formula	symmetry	system	theory	result
InAl2Ga3N6	P1	-	DFT (r2SCAN)	mean electronic dielectric constant ε_∞ 5.222; long-wavelength refractive index n_∞ averaged over polarisation directions 2.285
GaAl3BAs5	R3m	R3m order with 7% unlike pairs	hybrid DFT (HSE06)	relative energy taking the R3m atomic ordering with 14% unlike-species pairs as zero 4.219 meV atom⁻¹